Simulation summary

| crystal | symmetry | method | unit cell volume [Å³] | number of atoms in the cell |
|---|---|---|---|---|
| SrB4O7 (strontium tetraborate) | #31 | DFT (r2SCAN) | 201.1 | 24 |